DFT results

Crystal; Space group; Method; Remark; Result
Li7Cu2N3; R-3m; DFT-r2SCAN; -; bulk modulus B 72 GPa
Cu2GeF6; P4_2/mnm; DFT-r2SCAN; "has imaginary modes; may be too low, without LO-TO splitting"; ω_max 585 cm⁻¹